Compound; Symmetry; System; Theory; Result
CrMgO7P2; P-1; -; r2SCAN+U; "shear elastic modulus 45.1 GPa; Young's modulus 110 GPa; Poisson ratio (ν) 0.22; D_calc 3.21 g/cc; incompressibility K 49.3 GPa; universal anisotropy index A^U 3.0"
Zr3Zn2In; P4/mmm; -; DFT-r2SCAN; compression modulus 106 GPa
Fd-3m ZnGa2O4(100) on I-42d AgGaS2(101); -; -; r2SCAN+rVV10; smallest cross-interface atomic separation 1.83 angstrom
murdochite-type Mg6MnO8; -; 600 K; r2SCAN+U; "median mean free path of heat-carrying phonons 16 nm; median v_g of heat-carrying phonons 5.2 km/s; thermal-conductivity-weighted median phonon lifetime 3.3 ps"